Simulation summary

crystal & space group & method & result \\
\hline
MnAmO3 & Pnma, #62 & r²SCAN+U & E_hull 14 meV per atom; DOS at the Fermi level 0.07 per eV per atom; Sommerfeld parameter γ from the bare DOS at E_F 0.80 mJ/(mol K²); mass per unit volume 9.61 g/cc; formation enthalpy with spin-orbit coupling -2.746 eV atom⁻¹ \\
TmHg & Pm-3m, #221 & DFT (r2SCAN) & isochoric heat capacity C_V at T = 50 K 35.4 J/(mol K); isochoric heat capacity C_V at T = 100 K 45.4 J/(mol K); isochoric heat capacity C_V at T = 200 K 48.6 J/(mol K); isochoric heat capacity C_V at T = 298 K 49.4 J/(mol K); isochoric heat capacity C_V at T = 600 K 49.8 J/(mol K); isochoric heat capacity C_V at T = 1000 K 49.8 J/(mol K) \\